Simulation summary

At the r²SCAN+rVV10 level, TlCuPuSe2S (P21/m) shows a convex hull distance ΔE_hull of 40 meV per atom, an energy of cohesion of 4.16 eV per atom, a DOS at the Fermi level of 0.34 per eV per atom, a Sommerfeld parameter γ from the bare DOS at E_F of 4.86 mJ/(mol K²), a mass per unit volume of 7.47 g/cm3 and a heat of formation with spin-orbit effects included of -1.015 eV per atom.
According to PET-MAD, harmonic, on a structure that the potential relaxed and DFT didn't, SrLaCuN2 (I4mm) has an ω_upper/ω_lower of the lowest phonon gap (MLIP, 1 if none) of 1.4, a vibrational zero-point energy calculated with a machine learning force field of 44.3 meV per atom and a vibrational entropy at 298 K by a learned potential of 143.0 J/(mol K).
At the DFT-r2SCAN level, Hf6BSb2 (P-62m) shows a convex hull distance ΔE_hull of 0.0 meV per atom, an energy of cohesion of 6.07 eV per atom, a DOS at the Fermi level of 0.27 per eV per atom, a Sommerfeld parameter γ from the bare DOS at E_F of 5.67 mJ/(mol K²), a mass per unit volume of 12.41 g/cm3 and a heat of formation with spin-orbit effects included of -0.573 eV per atom.
At the r²SCAN+rVV10 level, amorphous S-Se-Sb (38 at.% Se and 19 at.% Sb, balance S) (remark: a learned potential made the glass) shows a vibrational entropy at 300 K of 4.75 k_B per atom and a zero-point vibrational energy (ZPVE) of 30.7 meV per atom.
According to r²SCAN+rVV10, the magnesium zinc selenide MgZnSe2 (Pmn2_1) has a C_V,m at 50 K of 30.8 J/(mol K), a C_V,m at 100 K of 60.8 J/(mol K), a C_V,m at 200 K of 85.6 J/(mol K), a C_V,m at 298 K of 92.8 J/(mol K), a C_V,m at 600 K of 98.0 J/(mol K) and a C_V,m at 1000 K of 99.2 J/(mol K).
According to DFT-r2SCAN, the calcium iron boride Ca2Fe5B4 (Fmmm) has a convex hull distance ΔE_hull of 109 meV per atom, an energy of cohesion of 4.89 eV per atom, a DOS at the Fermi level of 0.40 per eV per atom, a Sommerfeld parameter γ from the bare DOS at E_F of 10.2 mJ/(mol K²) and a mass per unit volume of 5.04 g/cm3.
At the DFT-r2SCAN level, intermetallic Sr2Rh3Zn (R-3m) shows a convex hull distance ΔE_hull of 0.0 meV per atom, an energy of cohesion of 3.92 eV per atom, a DOS at the Fermi level of 0.53 per eV per atom, a Sommerfeld parameter γ from the bare DOS at E_F of 7.50 mJ/(mol K²) and a mass per unit volume of 7.97 g/cm3.
At the DFT-r2SCAN level, intermetallic HfZrNiCu (Amm2) shows a convex hull distance ΔE_hull of 45 meV per atom, an energy of cohesion of 5.44 eV per atom, a DOS at the Fermi level of 0.73 per eV per atom, a Sommerfeld parameter γ from the bare DOS at E_F of 6.92 mJ/(mol K²), a mass per unit volume of 9.72 g/cm3 and a heat of formation with spin-orbit effects included of -0.291 eV per atom.
According to DFT-r2SCAN, Y2TeO6 (P2_12_12_1) has a C_V,m at 50 K of 22.5 J/(mol K), a C_V,m at 100 K of 67.5 J/(mol K), a C_V,m at 200 K of 132.3 J/(mol K), a C_V,m at 298 K of 169.2 J/(mol K), a C_V,m at 600 K of 207.0 J/(mol K) and a C_V,m at 1000 K of 217.8 J/(mol K).
According to DFT-r2SCAN, zinc disulfate (ZnS2O7) (P-1) has a C_V,m at 50 K of 33 J/(mol K), a C_V,m at 100 K of 73 J/(mol K), a C_V,m at 200 K of 126 J/(mol K), a C_V,m at 298 K of 159 J/(mol K), a C_V,m at 600 K of 211 J/(mol K) and a C_V,m at 1000 K of 233 J/(mol K).
At the r²SCAN+rVV10 level, amorphous Si50K30Zn20 oxide (remark: a learned potential made the glass; the cells have voids) shows a vibrational entropy at 300 K of 2.42 k_B per atom and a zero-point vibrational energy (ZPVE) of 82.8 meV per atom.
According to DFT-r2SCAN, intermetallic Sc2NiPd (P4/mmm) has a convex hull distance ΔE_hull of 1 meV per atom, an energy of cohesion of 4.89 eV per atom, a DOS at the Fermi level of 0.61 per eV per atom, a Sommerfeld parameter γ from the bare DOS at E_F of 5.80 mJ/(mol K²) and a mass per unit volume of 6.33 g/cm3.
According to DFT-r2SCAN, the strontium platinum zinc arsenide Sr2Pt3ZnAs4 (P-4m2) has a convex hull distance ΔE_hull of 106 meV per atom, an energy of cohesion of 4.18 eV per atom, a DOS at the Fermi level of 0.24 per eV per atom, a Sommerfeld parameter γ from the bare DOS at E_F of 5.5 mJ/(mol K²), a mass per unit volume of 9.29 g/cm3 and a heat of formation with spin-orbit effects included of -0.803 eV per atom.
At the r²SCAN, harmonic level, InAsO3 (R3m) shows an ω_upper/ω_lower of the lowest phonon gap (r2SCAN, 1 if none) of 1.11, a zero-point energy (r2SCAN) of 63.0 meV per atom and a lattice vibrational entropy (r2SCAN, T = 298 K) of 114.0 J/(mol K).
At the DFT-r2SCAN level, the nickel beryllium silicide Ni3Be2Si2 (R3m) shows a convex hull distance ΔE_hull of 15 meV per atom, an energy of cohesion of 4.87 eV per atom, a DOS at the Fermi level of 0.32 per eV per atom, a Sommerfeld parameter γ from the bare DOS at E_F of 5.18 mJ/(mol K²) and a mass per unit volume of 5.64 g/cm3.
According to DFT-r2SCAN, the gadolinium copper silicide GdCu2Si2 (I4/mmm) has a convex hull distance ΔE_hull of 0.0 meV per atom, an energy of cohesion of 4.84 eV per atom, a DOS at the Fermi level of 0.24 per eV per atom, a Sommerfeld parameter γ from the bare DOS at E_F of 2.75 mJ/(mol K²) and a mass per unit volume of 7.17 g/cm3.